Calculated properties

Formula & Symmetry & System & Theory & Remark & Result \\
\hline
C4A3 & I-43m, cubic & - & GGA-PBEsol & - & lowest optical-branch frequency at the BZ center (negative for an imaginary mode) 69.89 cm^-1 \\
CaClI & C2/m, monoclinic & under uniaxial strain of +3% in the [001] direction & r²SCAN+D3(BJ) & - & lowest optical-branch frequency at the BZ center (negative for an imaginary mode) 42.68 cm^-1 \\
GaIn15N16 & I-43m, cubic & - & HSE & - & calculated fundamental gap including spin–orbit effects 0.60 eV \\
NpBi6O12 & R-3, rhombohedral & temperature: 300 & HSE06+D3 & - & 4ph share of the total scattering rate of heat-carrying phonons at 300 K (HSE06 phonon BTE) 11.0 %; Λ at κ_cum/κ_L = 0.5 (HSE06 phonon BTE, 300 K) 25.7 nm \\
Zn3Te2Se & Cc, monoclinic & antisite Se on the Te sublattice (Se(Te)), 4a position (0.39, 0.25, 0.64), optimal growth conditions for forming this defect & r²SCAN+rVV10 with HSE06 band edges & - & defect formation energy of the 0 charge state for E_F at the valence band edge 0.04 eV \\
MgCa2Te3 & P-3m1, trigonal & - & r²SCAN & - & ΔE_f -1.59 eV per atom \\
Si(100) [Fd-3m]/RbN3(001) [I4/mcm] & - & - & r²SCAN+rVV10 & - & work of separation per unit area 0.74 J/m2; shortest distance across the interface 1.76 Å; dipole potential step across the interface 0.66 eV \\
C6H20CuN4O6 & P-1, triclinic & - & r²SCAN+rVV10 & - & magnetic polarization J 0.040 T \\
TiHfMg2N4 & P2/m, monoclinic & hole transport & HSE06+SOC & - & largest ratio of power factor to scattering time at 300 K with a thermopower of at least 100 μV/K in magnitude 8.0 ×10¹⁰ W/(m K² s) \\
USc2NaO6 & R3, rhombohedral & - & r²SCAN+U & - & hole effective mass in the ab plane 44 m0 \\
strontium metavanadate & Pnma, orthorhombic & - & HSE06 (on a learned potential's structures, which DFT didn't relax again where its forces were small, with any size correction from that potential's own relaxations, and in HSE06's lattice) & - & HSE06 migration barrier of interstitial Cu along the lowest-energy path 0.571 eV \\
Cd3Mg2Se2Te3 & Imm2, orthorhombic & at p = 4 GPa & r²SCAN & without LO-TO splitting & maximum zone-center phonon frequency (no LO-TO splitting) 315 cm^-1 \\
AlInN2 & Pmm2, orthorhombic & Cd dopant on an In site (Cd(In)) (site 1 of 2), substituted fraction x = 1/12 & AM05 & doubtful: it includes the strain energy of another functional's geometry & substitution energy 2.12 eV \\
ZnBeSi2P4 & I-4, tetragonal & As dopant on a Si site (As(Si)), Wyck. 2d, x/a = 0, y/b = 0.5, z/c = 0.75 & HSE & - & transition level ε(1+/0) measured from the VBM 1.68 eV; transition level ε(1+/0) measured down from the CBM 0.29 eV \\
Sn2GeSi5 & P3m1, trigonal & - & r²SCAN & - & lowest optical-branch frequency at the BZ center (negative for an imaginary mode) 49.57 cm^-1; directionally averaged lattice thermal conductivity κ_L at 300 K 41.11 W m⁻¹ K⁻¹; κ_ph(300 K) perpendicular to the c axis 47.96 W m⁻¹ K⁻¹; phonon thermal conductivity along the c-axis at 300 K 27.41 W m⁻¹ K⁻¹; isotropic average of the lattice thermal conductivity tensor at 300 K in the absence of isotopic disorder 46.53 W m⁻¹ K⁻¹ \\
ZrHfCa2N4 & P2/m, monoclinic & hole transport & HSE06+SOC & - & Seebeck coefficient α for a doping density of 1e+18/cm³ at 300 K 424 μV K⁻¹; Seebeck coefficient α for a doping density of 1e+19/cm³ at 300 K 239 μV K⁻¹; Seebeck coefficient α for a doping density of 1e+20/cm³ at 300 K 108 μV K⁻¹; Seebeck coefficient α for a doping density of 1e+21/cm³ at 300 K 34 μV K⁻¹ \\
WLiNa3O5 & P-1, triclinic & (110)-oriented surface, t_film = 8.7 Å & GGA-PBEsol & - & surface ionisation energy 4.99 eV \\
Bi4Al2Sr3 & C2/c, monoclinic & - & r²SCAN+rVV10 & - & calculated minimum vertical gap between the valence and conduction bands 0.57 eV; calculated fundamental gap including spin–orbit effects 0.12 eV \\
UZnF6 & C2/m, monoclinic & - & HSE & - & maximum magnitude of the atomic-sphere moment μ(U) 1.67 μB \\
ZrZn2F8 & C2/m, monoclinic & - & r²SCAN & - & hull distance 71 meV per atom; cohesive energy E_c 4.60 eV per atom; density ρ 4.45 g/cm³ \\
MgY2Te4 & C2/m, monoclinic & - & r²SCAN+rVV10 & - & r.m.s. amplitude of vibration of tellurium parallel to the a axis at 298 K 0.100 Å; rms displacement of Te along the b axis at 298 K 0.100 Å; square root of the c-axis mean-square displacement (MSD) of Te at 298 K 0.100 Å \\
Sn2PbSiO8 & C2/m & - & PET-MAD-S 1.6 (machine-learned potential) & - & lowest optical-branch frequency at the BZ center (negative for an imaginary mode) 105.0 cm^-1; directionally averaged lattice thermal conductivity κ_L at 300 K 10.16 W m⁻¹ K⁻¹; isotropic average of the lattice thermal conductivity tensor at 300 K in the absence of isotopic disorder 10.28 W m⁻¹ K⁻¹ \\
cupric nitrate & P-1, triclinic & - & r²SCAN+rVV10 & - & site-resolved magnetic moment (Cu) 0.67 μB \\
BaLaNi2As2 & P-3m1 & - & r²SCAN & - & arsenic electric field gradient (V_zz) -5.89 ×10²¹ V/m²; EFG asymmetry parameter η at the As site 0.00; absolute value of eQV_zz/h at the arsenic nucleus 44.3 MHz; highest As NQR frequency 22.1 MHz \\